1. Ti4TaV3Mn2 (space group Amm2): DFT-PBEsol lowest zone-center optical phonon frequency (negative if imaginary) 70.71 cm⁻¹